First-principles data

Sc2OBr2 (C2/m) | r2SCAN+rVV10 | hole mass within layers: 1.7 m_e | hole density of states mass: 3.2 m_e | effective density of valence states at 300 K: 1.4e+20 per cm³ | distance to the next valence band of its spin: 0.60 eV | distance to the valence top of the other spin: 0.32 eV